Calculated properties

compound & space group & system & functional & remark & result \\
\hline
gamma-S$_3$O$_9$ (100) & - & - & r2SCAN+rVV10 & - & surface ionization energy 9.42 eV \\
CaMnZr$_2$N$_4$ & Cmcm & - & r²SCAN & - & density of states at the Fermi level 0.12 per eV per atom \\
orthorhombic LaInO3 & Pnma & interstitial La & HSE & further charges may be stable & (2+/+) thermodynamic transition level above the valence band edge 3.04 eV; (2+/+) thermodynamic transition level below the conduction band edge 1.26 eV \\
Al$_2$O$_3$/Re$_3$La interface & - & - & r2SCAN with HSE06 band edges & a learned potential made the glass; doubtful & p-type Schottky barrier height 4.897 eV \\
Mn$_2$Hf$_3$S$_8$ & C2/m & - & r2SCAN and PBEsol+U & - & ε$_{inf}$ 9.04; ionic dielectric constant 15.3; refractive index 3.01; optical birefringence 0.323; reflectance R (hν < E$_g$) 0.251; electronic polarizability 48.5 Å³ per formula unit \\
Ba$_3$Sc$_2$O$_5$S & P4/mmm & - & r²SCAN & - & rms displacement of S along c at 298 K 0.156 Å; root-mean-square displacement of sulfur perpendicular to the c axis at 298 K 0.099 Å \\
Ag$_2$CuZnF$_6$ & P2$_1$/c & - & r2SCAN+U & - & E$_f$ -1.82 eV per atom \\
Zn$_2$HfO$_4$ & C2/m & - & B3LYP & - & net spin moment 0.00 Bohr magnetons per atom \\
Hf5RuRh4 & P4/mmm & - & r²SCAN & - & Hf 5d contribution to N(E$_F$) in states per eV per Hf atom 0.66; Ru 4d contribution to N(E$_F$) in states per eV per Ru atom 0.32; Rh 4d contribution to N(E$_F$) in states per eV per Rh atom 0.74 \\
Co$_2$Ga$_3$ (01$\bar{1}$2) & P$\bar{3}$m1 & - & r²SCAN & - & work function 4.67 eV \\
GaAl3P4 & P-43m & - & a model fitted to full electron-phonon transport (PBEsol, on bands fitted to HSE06's, with spin-orbit coupling) & - & highest direction-averaged hole power factor (PF), modeled by a fit to full matrix elements 26 μW/(cm K²) \\
Ti$_2$W$_5$ & R$\bar{3}$m & - & LDA & - & atomic volume 15.2 Å3/atom \\